CuPdRhFe (space group F-43m, #216) by r2SCAN meta-GGA (remark: metallic, and in good metals electrons carry most of the heat) → bulk modulus divided by modulus of rigidity 2.84, vl 5.32 km/s, transverse sound velocity 2.60 km/s, mean sound velocity vm 2.92 km/s, characteristic Debye temperature Θ 368 K, κL,min 1.0 W/m-K
Sc2GeSe (space group R-3m) by HSE06 hybrid DFT → theoretical electronic band gap 0.00 eV